First-principles data

Formula  Symmetry  Functional  Largest altermagnetic splitting between spin-up and spin-down bands [eV]  avg. altermagnetic splitting ΔE_avg [eV]  E(lowest non-altermagnetic order) − E(lowest altermagnetic order) [meV per magnetic atom]
CoCrO(AsO4)  C2/c  r²SCAN+U  0.56  0.098  7.5